[r²SCAN+rVV10] CrTiTe4 (C2/m) (remark: metallic, and in good metals electrons carry most of the heat): bulk over shear modulus = 1.98, longitudinal sound speed = 3.01 km/s, transverse sound speed = 1.65 km/s, mean sound speed = 1.84 km/s, Debye temperature = 183 K, minimum lattice thermal conductivity = 0.39 W/(m K)
[r2SCAN meta-GGA] Sc2NiIrGa4 (Amm2) (remark: metallic, and in good metals electrons carry most of the heat): bulk over shear modulus = 2.33, longitudinal sound speed = 4.98 km/s, transverse sound speed = 2.60 km/s, mean sound speed = 2.91 km/s, Debye temperature = 344 K, minimum lattice thermal conductivity = 0.89 W/(m K)
[r2SCAN meta-GGA] NbCoIr2 (Amm2) (remark: metallic, and in good metals electrons carry most of the heat): bulk over shear modulus = 1.87, longitudinal sound speed = 5.52 km/s, transverse sound speed = 3.09 km/s, mean sound speed = 3.44 km/s, Debye temperature = 423 K, minimum lattice thermal conductivity = 1.1 W/(m K)
[r2SCAN meta-GGA] V5W5Cr2 (C2/m) (remark: metallic, and in good metals electrons carry most of the heat): bulk over shear modulus = 2.78, longitudinal sound speed = 5.49 km/s, transverse sound speed = 2.71 km/s, mean sound speed = 3.04 km/s, Debye temperature = 375 K, minimum lattice thermal conductivity = 1.0 W/(m K)